DFT results

Calculations on HfNiGa4 (Cmcm) with r2SCAN yield a PDOS(EF) of hafnium 5d orbitals per eV per atom of Hf of 0.69, a PDOS(EF) of nickel 3d orbitals per eV per atom of Ni of 0.36, a PDOS(EF) of gallium 4s orbitals per eV per atom of Ga of 0.064 and a PDOS(EF) of gallium 4p orbitals per eV per atom of Ga of 0.13.